Within r²SCAN+U+rVV10, KMnBr3 (Pnma) is found to have a total moment μ_tot of 0.00 μB per formula unit.